DFT results

1. orthorhombic Y₅HfIr₆ [Cmmm]: DFT-r2SCAN volume of the conventional unit cell 467.8 Å³, number of formula units Z 2